Q: What does r2SCAN+D4 give for Mg2Rb2H4ClF in I4/mmm, no. 139?
A: The hole effective mass (harmonic mean over directions) is 0.690 m₀ and the maximum phonon frequency at Γ (simulation cell) is 1077 cm-1.

Q: What does r²SCAN give for KCaAt3 in P63/mmc?
A: The hole effective mass (harmonic mean over directions) is 0.878 m₀.

Task: estimate the r²SCAN result for CsNaLiTaS4 in I-4 (remark: doubtful).
Answer: hole effective mass (harmonic mean over directions) 1.593 m₀

Task: estimate the rVV10 result for C6H3Cl3 in C2/c, no. 15 ((001) in-plane biaxial strain of -0.8%).
Answer: hole effective mass (harmonic mean over directions) 1.788 m₀, E(ε) − E(0) 0.151 meV per atom and average in-plane stress (tensile positive) -0.226 GPa